Calculated properties

half-Heusler titanium cobalt antimonide (TiCoSb)
functional: r2SCAN
vibrational entropy (50 K): 4.5 J/(mol K)
vibrational entropy (100 K): 21.0 J/(mol K)
vibrational entropy (200 K): 56.1 J/(mol K)
vibrational entropy (298 K): 81.9 J/(mol K)
vibrational entropy (600 K): 131.7 J/(mol K)
vibrational entropy (1000 K): 169.5 J/(mol K)

gamma-TiCu (space group P4/nmm)
functional: r2SCAN, quasi-harmonic to first order, at constant pressure, with the electrons' part, if any
heat capacity at constant pressure at 300 K by r2SCAN: 47.6 J/(mol K)

orthorhombic Pu₂ClF₆ (space group Immm)
functional: r2SCAN
energy above hull: 6 meV/atom
cohesive energy: 5.22 eV/atom
states at Fermi level: 0.74 per eV per atom
unenhanced Sommerfeld coefficient: 15.66 mJ/(mol K²)
density: 7.70 g/cm³
formation energy with spin-orbit coupling: -3.767 eV/atom

CoPd (space group Pmma), +1.5% biaxial strain in the (001) plane
functional: PBEsol+DMFT
electronic heat capacity coefficient γ: 81.38 mJ/(mol K²)

rhombohedral LaRhH₆ (space group R3̄m)
functional: r2SCAN
entropy at 298.15 K: 107.12 J/(mol K)

MnCmSe3 (space group Cmcm)
functional: r2SCAN
energy above hull: 39 meV/atom
cohesive energy: 4.31 eV/atom
states at Fermi level: 0.27 per eV per atom
unenhanced Sommerfeld coefficient: 0.77 ×10⁻⁴ k_B/K per atom
density: 7.91 g/cm³
net moment: 11 μB per formula unit

tetragonal Cu₂TlBSe₄ (space group I4̄)
functional: PET-OMAD-S (machine-learned potential)
mean linear thermal expansion coefficient at 300 K: 7.974 10⁻⁶/K
mean Grüneisen parameter at 300 K: 0.911
heat capacity at constant pressure at 300 K: 183.92 J/(mol K)
entropy at 298.15 K: 285.84 J/(mol K)

Sc3Rh2Ag (space group P4/mmm)
functional: PBEsol+DMFT
electronic heat capacity coefficient γ: 6.834 mJ/(mol K²)